{"formula": "tetragonal MgPb4S3Se2", "sg": "I4mm", "xc": "r2SCAN", "unit cell volume [Å³]": 527.4, "number of atoms in the cell": 20}
{"formula": "trigonal IrO2", "sg": "P-3m1", "xc": "r2SCAN", "volume of the unit cell [Å³]": 36.33, "number of formula units Z": 1}
{"formula": "orthorhombic Ge4Li9Mg3", "sg": "Pmm2", "xc": "PBE", "unit cell volume (16 atoms) [Å³]": 291.4}
{"formula": "TlNaO", "sg": "P4/nmm", "xc": "PBE", "unit cell volume [Å³]": 130.0, "number of formula units Z": 2, "volume per atom [Å³]": 21.67}
{"formula": "FeNiSb4", "sg": "P2/m", "xc": "r2SCAN", "volume of the conventional unit cell (Z = 1) [Å³]": 125.0}
{"formula": "tetragonal MgO4Sr3", "sg": "P4/mmm", "xc": "rigid-ion Morse (force field)", "unit cell volume (8 atoms) [Å³]": 123.9}
{"formula": "orthorhombic LiO3Ta", "sg": "Cmcm", "xc": "PBE", "volume of the conventional unit cell (Z = 4) [Å³]": 287.9, "volume per atom [Å³]": 14.39}
{"formula": "beta-Sn", "sg": "I41/amd", "xc": "PET-MAD-S 1.6 (machine-learned potential)", "cell volume (4 atoms) [Å³]": 110.4}
{"formula": "SrCuScS3", "sg": "Cmcm", "xc": "r2SCAN", "cell volume V [Å³]": 481.2, "number of atoms in the cell": 24}
{"formula": "NaLi2BP2O8", "sg": "P-1", "xc": "r2SCAN", "unit-cell volume [Å³]": 293.4, "number of atoms in the cell": 28}
{"formula": "In2NP", "sg": "P3m1", "xc": "LDA", "conventional cell volume (Z = 2) [Å³]": 157.7, "volume per atom [Å³]": 19.71}
{"formula": "orthorhombic CsLu7Se11", "sg": "Cmce", "xc": "PBE", "cell volume (Z = 8) [Å³]": 4432}
{"formula": "rhombohedral Al2C2NTi5", "sg": "R-3m", "xc": "PBEsol", "conventional cell volume (hexagonal axes, Z = 3) [Å³]": 379.3, "volume per atom [Å³]": 12.64}
{"formula": "orthorhombic AuLa6Pd2", "sg": "Immm", "xc": "r2SCAN", "volume of the unit cell [Å³]": 1079, "number of formula units Z": 4}
{"formula": "copper metaborate B2CuO4", "xc": "r²SCAN+U", "cell volume [Å³]": 743.4, "number of atoms in the cell": 84}
{"formula": "orthorhombic Cd4Se3Te", "sg": "Cmmm", "xc": "HSE06", "unit-cell volume [Å³]": 388.6, "number of formula units Z": 2, "volume per atom [Å³]": 24.29}
{"formula": "triclinic BaCl6Te4", "sg": "P-1", "xc": "r²SCAN+rVV10", "unit cell volume [Å³]": 365.4, "number of formula units Z": 1}
{"formula": "triclinic CCs3NiO5", "sg": "P-1", "xc": "r²SCAN+U", "volume of the unit cell [Å³]": 455.0, "number of atoms in the cell": 20}
{"formula": "cubic AlCs2F6Na", "sg": "Fm-3m", "xc": "HSE06", "unit-cell volume (Z = 4) [Å³]": 649.6}
{"formula": "rhombohedral AuGaO3Zn", "sg": "R3m", "xc": "r2SCAN", "unit cell volume (hexagonal axes) [Å³]": 215.8, "number of formula units Z": 3}
{"formula": "monoclinic Ga5InN6", "sg": "P2/m", "xc": "PBE", "unit cell volume [Å³]": 126.8, "number of formula units Z": 1}
{"formula": "Ti2IrSi2", "sg": "P4/mbm", "xc": "BLYP", "unit-cell volume [Å³]": 154.0, "number of atoms in the cell": 10}
{"formula": "trigonal In3Ni2", "sg": "P-3m1", "xc": "PBEsol", "cell volume V (5 atoms) [Å³]": 86.68, "volume per atom [Å³]": 17.34}
{"formula": "tetragonal KO6SrTi2", "sg": "P4/mmm", "xc": "optB88-vdW+U", "volume of the conventional unit cell (10 atoms) [Å³]": 123.8}
{"formula": "tetragonal AlCo3Nb2", "sg": "P4/mmm", "xc": "PET-OMat-S (machine-learned potential)", "volume of the unit cell [Å³]": 80.15, "number of atoms in the cell": 6}
{"formula": "hexagonal Be4MoV", "sg": "P63mc", "xc": "r2SCAN", "unit-cell volume (12 atoms) [Å³]": 119.8, "volume per atom [Å³]": 9.980}
{"formula": "orthorhombic Cs2CuLiTe2", "sg": "Ibam", "xc": "r²SCAN+rVV10", "volume of the conventional unit cell (24 atoms) [Å³]": 779.0}
{"formula": "monoclinic Bi3In3SeTe5", "sg": "Cm", "xc": "r2SCAN", "unit cell volume [Å³]": 831.4, "number of formula units Z": 2}
{"formula": "monoclinic In3N8Sc4Y", "sg": "Pm", "xc": "revTPSS", "cell volume V [Å³]": 198.0, "number of atoms in the cell": 16}
{"formula": "monoclinic GeSi2Te5", "sg": "Pc", "xc": "r²SCAN+rVV10", "unit cell volume [Å³]": 2037, "number of atoms in the cell": 64, "volume per atom [Å³]": 31.83}
{"formula": "tetragonal AlSn3Y12", "sg": "P4/mmm", "xc": "r²SCAN-L", "unit cell volume (16 atoms) [Å³]": 444.7}
{"formula": "orthorhombic AlInO3", "sg": "Pnma", "xc": "HSE06", "cell volume (Z = 4) [Å³]": 236.8}